Simulation summary

Within PBEsol+DMFT, orthorhombic MoRhO5 (Pmma) is found to have a linear specific heat coefficient γ of 6.335 mJ/(mol K²).

tetragonal CoRhP (P4/nmm) was studied in PBEsol+DMFT, where its linear specific heat coefficient γ equals 6.462 mJ/(mol K²).

Within PBEsol+DMFT, the (010) face of monoclinic Cu3Ni2Pt (Cm) (5.2 Å thin film) is found to have a linear specific heat coefficient γ of 57.462 mJ/(mol K²).

Within PBEsol+DMFT, body-centered cubic vanadium metal (V) (+2.25% uniaxial strain parallel to [111]) is found to have a linear specific heat coefficient γ of 5.633 mJ/(mol K²). In the lab, unstrained V (Im-3m) shows a Sommerfeld coefficient of 9.82 mJ/(mol K²).

orthorhombic Ni2Fe2Re3 (Imm2) (P = 15 GPa) was studied in PBEsol+DMFT, where its linear specific heat coefficient γ equals 35.000 mJ/(mol K²).

Within PBEsol+DMFT, YTiAl4 (F-43m) is found to have a linear specific heat coefficient γ of 6.558 mJ/(mol K²).

monoclinic NbZr2ScC4 (P2/m) was studied in PBEsol+DMFT, where its linear specific heat coefficient γ equals 2.824 mJ/(mol K²).

Ru2Co3 (C2/m) was studied in PBEsol+DMFT, where its linear specific heat coefficient γ equals 48.525 mJ/(mol K²).

Within PBEsol+DMFT, tetragonal HgFeZr2 (P4/mmm) is found to have a linear specific heat coefficient γ of 15.012 mJ/(mol K²).

Within PBEsol+DMFT, tetragonal Al4Co3 (I4/mmm) (-0.75% (001) biaxial strain) is found to have a linear specific heat coefficient γ of 42.749 mJ/(mol K²).

The (110) face of tetragonal Co2RhHf3 (P4/mmm) (8.9 Å thin film) was studied in PBEsol+DMFT, where its linear specific heat coefficient γ equals 13.434 mJ/(mol K²).

Within PBEsol+DMFT, rhombohedral MoK2Br6 (R-3) is found to have a linear specific heat coefficient γ of 109.35 mJ/(mol K²).

cubic IrTi2Mg (Fm-3m) was studied in PBEsol+DMFT, where its linear specific heat coefficient γ equals 12.040 mJ/(mol K²).

tetragonal FeLaCN (P4/nmm) (P = 20 GPa) was studied in PBEsol+DMFT, where its linear specific heat coefficient γ equals 4.136 mJ/(mol K²).

Within PBEsol+DMFT, cubic Ga4Co4Fe4NbTa3 (P-43m) is found to have a linear specific heat coefficient γ of 95.04 mJ/(mol K²).

Within PBEsol+DMFT, MnFe2Ni2 (C2/m) is found to have a linear specific heat coefficient γ of 48.530 mJ/(mol K²).

Within PBEsol+DMFT, the (110) face of cubic IrFeTi2 (Fm-3m) (6.4 Å thin film) is found to have a linear specific heat coefficient γ of 13.184 mJ/(mol K²).

cubic Co3Hf (Pm-3m) was studied in PBEsol+DMFT, where its linear specific heat coefficient γ equals 27.220 mJ/(mol K²).

The (010) surface of SrRu2Ge2 (Fddd) (7.8 Å film) was studied in PBEsol+DMFT, where its linear specific heat coefficient γ equals 7.770 mJ/(mol K²).

Within PBEsol+DMFT, orthorhombic MoMg3N3 (Cmcm) is found to have a linear specific heat coefficient γ of 2.681 mJ/(mol K²).

Within PBEsol+DMFT, L12 Co3Pt is found to have a linear specific heat coefficient γ of 81.36 mJ/(mol K²).

Within PBEsol+DMFT, Sn2NbS3Se3 (P3m1) (at 2 GPa) is found to have a linear specific heat coefficient γ of 8.217 mJ/(mol K²).

δ′-Ti2N (I41/amd) was studied in PBEsol+DMFT, where its linear specific heat coefficient γ equals 3.957 mJ/(mol K²).

Within PBEsol+DMFT, cubic Co4AuSc (F-43m) is found to have a linear specific heat coefficient γ of 101.70 mJ/(mol K²).

Within PBEsol+DMFT, hexagonal Co3VB2 (P6/mmm) is found to have a linear specific heat coefficient γ of 18.972 mJ/(mol K²).

Within PBEsol+DMFT, tetragonal Co6VGe (P4/mmm) (-0.5% (001) biaxial strain) is found to have a linear specific heat coefficient γ of 55.392 mJ/(mol K²).

Within PBEsol+DMFT, Co2Ga3 (P-3m1) is found to have a linear specific heat coefficient γ of 16.220 mJ/(mol K²).

Within PBEsol+DMFT, cubic AlIrTcTa (F-43m) is found to have a linear specific heat coefficient γ of 0.416 mJ/(mol K²).

tetragonal CoGdSi3 (I4mm) was studied in PBEsol+DMFT, where its linear specific heat coefficient γ equals 3.910 mJ/(mol K²).

Within PBEsol+DMFT, Ru5IrNi3 (P31m) is found to have a linear specific heat coefficient γ of 40.905 mJ/(mol K²).

C15b Ni5Hf was studied in PBEsol+DMFT, where its linear specific heat coefficient γ equals 30.954 mJ/(mol K²).

Within PBEsol+DMFT, monoclinic TaMo2WO8 (P2/m) (applied [100]–[001] shear of +1.12%) is found to have a linear specific heat coefficient γ of 21.82 mJ/(mol K²).